Computed values

| formula | symmetry | system | theory | remark | result |
|---|---|---|---|---|---|
| trigonal Au2 Ca2 P1 Sb1 | P3m1 | neutral vacant phosphorus site, supercell size: 24 atoms, reference: pure elements | SCAN+rVV10 | doubtful: it includes the strain energy of another functional's geometry | energy of formation 2.0 eV |
| hexagonal H1 La1 Po1 | P-6m2 | polonium interstitial | r²SCAN with HSE06 band edges | further charges may be stable | acceptor level (0/-) above Ev 1.69 eV; acceptor level (0/-) below Ec 0.55 eV |
| monoclinic As1 Se2 | C2/m | - | HSE06 with spin–orbit coupling | - | ratio of electrical conductivity to relaxation time at 600 K without doping 0.00050 ×10¹⁸ per Ω m s; ratio of electrical conductivity to relaxation time at 900 K without doping 0.027 ×10¹⁸ per Ω m s |
| tetragonal O1 Ta1 V7 (310) | I-4m2 | - | GGA-PBEsol | perhaps lowered by a distortion | surface energy per unit area 3.1 J/m^2 |
| trigonal As2 Bi1 Y3 | P-3m1 | - | MACE-MPA-0 (machine-learned potential) | - | volume per atom 27 Å³/atom |
| cubic As7 Ga8 Sb1 | F-43m | - | r²SCAN | - | electronic dielectric constant 12.4; ionic permittivity 1.92; refractive index 3.53; linear birefringence 0.000; below-gap reflectance 0.312; electronic contribution to the polarizability 71.1 Å³ per formula unit |
| triclinic C₉H₁₃N₅S₂ | P-1 | - | HSE | - | calculated smallest direct band-gap energy Eg,dir 3.91 eV; calculated E_gap with SO coupling 3.85 eV |
| cubic InAs(110)/rhombohedral RbDyS₂(10-14) | - | - | r²SCAN+rVV10 with HSE06 band edges | 4f levels left out | barrier height for holes going from the film to the substrate 1.22 eV; barrier height for electrons going from the substrate to the film -1.63 eV |
| Nb3Ru | P4/mmm | - | mBEEF | - | calculated energy gap 0.0 eV |
| BaSbH | P1 | +1.5% biaxial strain in the (010) plane | HSE | - | calculated energy gap 0.9 eV |
| C8H6AgN3O2 | P21/c | - | r²SCAN+rVV10 | - | ⟨q_Bader⟩(Ag) 0.65 e; ⟨q_Bader⟩(C) 0.36 e; ⟨q_Bader⟩(O) -1.25 e; ⟨q_Bader⟩(N) -0.53 e; ⟨q_Bader⟩(H) 0.10 e |
| MnNi6Ga | P-6m2 | - | r²SCAN | doubtful | isotropic shear modulus μ (Hill approximation) 82.41 GPa; VRH-averaged elastic modulus E 216.4 GPa; elastic stiffness coefficient c11 316.3 GPa; elastic stiffness coefficient c12 151.8 GPa; elastic stiffness coefficient c13 109.2 GPa; elastic stiffness coefficient c33 365.6 GPa |